Compound; Symmetry; Functional; Remark; Ratio of bulk to shear moduli (K/G); Speed of sound (longitudinal) [km/s]; Shear wave velocity [km/s]; Mean sound speed [km/s]; T_D [K]; Amorphous limit of the lattice thermal conductivity [W m⁻¹ K⁻¹]
RuSi (ruthenium silicide); C2/m, monoclinic; r2SCAN meta-GGA; metallic, and in good metals electrons carry most of the heat; 2.16; 7.06; 3.78; 4.22; 539; 1.5
La2TiS5 (lanthanum titanium sulfide); Pnma, orthorhombic; r2SCAN meta-GGA; -; 2.01; 5.53; 3.02; 3.37; 363; 0.84
Sr2AgBi intermetallic; Fm-3m, cubic; r2SCAN+rVV10; -; 1.54; 3.22; 1.90; 2.11; 198; 0.39
Ba2P2Se6; P21/c, monoclinic; r2SCAN+rVV10; -; 2.20; 3.12; 1.66; 1.86; 181; 0.38
BiSc6Te5 (bismuth scandium telluride); C2/m, monoclinic; r2SCAN+rVV10; metallic, and in good metals electrons carry most of the heat; 2.00; 4.35; 2.38; 2.65; 269; 0.59
6H-perovskite Ba3HoRu2O9; -; r2SCAN meta-GGA; -; 2.28; 5.48; 2.88; 3.22; 393; 1.1
HfCu5Al7 intermetallic; Imm2, orthorhombic; r2SCAN meta-GGA; metallic, and in good metals electrons carry most of the heat; 1.61; 6.23; 3.63; 4.03; 497; 1.3
Yb2Pd2Cd; P4/mbm; r2SCAN meta-GGA; metallic, and in good metals electrons carry most of the heat; 2.57; 3.30; 1.67; 1.87; 200; 0.47
Bi2Mo3O12 (bismuth molybdenum oxide); C2/c, monoclinic; r2SCAN meta-GGA; -; 1.79; 3.69; 2.09; 2.32; 284; 0.74
CaSc2GaO; P4/mmm; r2SCAN meta-GGA; metallic, and in good metals electrons carry most of the heat; 1.36; 6.68; 4.08; 4.50; 513; 1.2
SnI2O6F2; P21, monoclinic; r2SCAN+rVV10; -; 1.82; 3.70; 2.08; 2.32; 283; 0.74
LiMnVF6 (lithium manganese vanadium fluoride); P321, trigonal; r2SCAN+U; -; 2.32; 5.98; 3.13; 3.50; 465; 1.4
ZnMnCr2O6 (zinc manganese chromium oxide); R3, rhombohedral; r2SCAN+U; -; 2.14; 8.08; 4.34; 4.84; 675; 2.0
Ti5S8; Pm; r2SCAN+rVV10; metallic, and in good metals electrons carry most of the heat; 1.77; 5.21; 2.96; 3.29; 373; 0.90
Y6Si2C; P21/c, monoclinic; r2SCAN meta-GGA; metallic, and in good metals electrons carry most of the heat; 1.68; 5.07; 2.92; 3.24; 329; 0.71
SrZrCu4Al2 intermetallic; P-6m2, hexagonal; r2SCAN meta-GGA; metallic, and in good metals electrons carry most of the heat; 1.78; 4.86; 2.75; 3.06; 349; 0.84
Au(AsF6)F; P21/c, monoclinic; r2SCAN+rVV10; -; 2.48; 2.23; 1.14; 1.28; 156; 0.42
YbCuAl2 intermetallic; R-3m, rhombohedral; r2SCAN meta-GGA; metallic, and in good metals electrons carry most of the heat; 1.47; 4.86; 2.90; 3.21; 366; 0.87
Ta2Ni9Sn intermetallic; P4/mmm, tetragonal; r2SCAN meta-GGA; metallic, and in good metals electrons carry most of the heat; 2.46; 5.37; 2.76; 3.09; 399; 1.1
BaFe4InO7; P21; r2SCAN+U; -; 3.18; 5.57; 2.62; 2.95; 370; 1.1
Ba3Hf2O7 (barium hafnium oxide); I4/mmm, tetragonal; r2SCAN meta-GGA; -; 1.81; 5.51; 3.11; 3.46; 410; 1.0
TiNi5 intermetallic; Cmmm, orthorhombic; r2SCAN meta-GGA; metallic, and in good metals electrons carry most of the heat; 2.25; 6.25; 3.30; 3.69; 492; 1.4
La2Y3In4 intermetallic; P21/c, monoclinic; r2SCAN meta-GGA; metallic, and in good metals electrons carry most of the heat; 1.78; 4.00; 2.27; 2.52; 240; 0.48
Cu2ZnSiSe4; I-4; r2SCAN meta-GGA; -; 2.24; 4.64; 2.46; 2.74; 296; 0.70